First-principles data

We ran r2SCAN meta-GGA on cubic Ni₂FeO₄ [Fd3̄m] and found that its ΔE_hull is 0.0 meV/atom, its atomization energy per atom is 4.98 eV per atom, its DOS at EF is 0.37 per eV per atom, its γ_bare is 6.09 mJ/(mol K²) and its ρ is 5.73 g/cm^3.
When monoclinic Sr₅IrAu [C2/c] is calculated with r2SCAN meta-GGA, the ΔE_hull is 63 meV/atom, the atomization energy per atom is 3.10 eV per atom, the DOS at EF is 0.53 per eV per atom, the γ_bare is 8.68 mJ/(mol K²), the ρ is 4.54 g/cm^3 and the formation energy E_f calculated with spin–orbit coupling (SOC) is -0.294 eV per atom.
When tetragonal Sc₂Ag₃ [I4/mmm] is calculated with r2SCAN meta-GGA, the ΔE_hull is 21 meV/atom, the atomization energy per atom is 3.59 eV per atom, the DOS at EF is 0.62 per eV per atom, the γ_bare is 7.30 mJ/(mol K²) and the ρ is 7.17 g/cm^3.
When tetragonal LaRh₄As₃ [P4/mmm] is calculated with r2SCAN meta-GGA, the ΔE_hull is 49 meV/atom, the atomization energy per atom is 5.10 eV per atom, the DOS at EF is 0.46 per eV per atom, the γ_bare is 8.72 mJ/(mol K²) and the ρ is 9.02 g/cm^3.
When orthorhombic Ca₃Ni₃Si₂ [Pnma] is calculated with r2SCAN meta-GGA, the ΔE_hull is 0.0 meV/atom, the atomization energy per atom is 4.21 eV per atom, the DOS at EF is 0.53 per eV per atom, the γ_bare is 9.92 mJ/(mol K²) and the ρ is 3.59 g/cm^3.
We ran r2SCAN meta-GGA on BaMg2Ag [R3m] and found that its ΔE_hull is 66 meV/atom, its atomization energy per atom is 2.21 eV per atom, its DOS at EF is 0.58 per eV per atom, its γ_bare is 5.48 mJ/(mol K²) and its ρ is 3.87 g/cm^3.
We ran r2SCAN meta-GGA on orthorhombic NiIrPt₂ [Cmmm] and found that its ΔE_hull is 46 meV/atom, its atomization energy per atom is 5.83 eV per atom, its DOS at EF is 0.75 per eV per atom, its γ_bare is 7.04 mJ/(mol K²), its ρ is 18.89 g/cm^3 and its formation energy E_f calculated with spin–orbit coupling (SOC) is -0.045 eV per atom.
We ran r2SCAN meta-GGA on tetragonal Ti₁₀CrBi₄Sb [I422] and found that its ΔE_hull is 49 meV/atom, its atomization energy per atom is 4.12 eV per atom, its DOS at EF is 0.79 per eV per atom, its γ_bare is 29.8 mJ/(mol K²), its ρ is 8.10 g/cm^3 and its formation energy E_f calculated with spin–orbit coupling (SOC) is -0.218 eV per atom.
When tetragonal V₄MoMn [P4/mmm] is calculated with r2SCAN meta-GGA, the ΔE_hull is 28 meV/atom, the atomization energy per atom is 4.69 eV per atom, the DOS at EF is 0.91 per eV per atom, the γ_bare is 12.84 mJ/(mol K²) and the ρ is 7.32 g/cm^3.
We ran r2SCAN meta-GGA on NbNiZn2 [P4/mmm] and found that its ΔE_hull is 95 meV/atom, its atomization energy per atom is 3.66 eV per atom, its DOS at EF is 0.53 per eV per atom, its γ_bare is 5.00 mJ/(mol K²) and its ρ is 8.54 g/cm^3.
We ran r2SCAN+U on triclinic Ag₃CoBr₂Cl₆ [P1̄] and found that its ΔE_hull is 51 meV/atom, its DOS at EF is 0.36 per eV per atom, its γ_bare is 10.1 mJ/(mol K²) and its ρ is 4.23 g/cm^3.
When SrRh2Ge2 [I4/mmm] is calculated with r2SCAN meta-GGA, the ΔE_hull is 0.0 meV/atom, the atomization energy per atom is 4.94 eV per atom, the DOS at EF is 0.27 per eV per atom, the γ_bare is 3.15 mJ/(mol K²) and the ρ is 7.64 g/cm^3.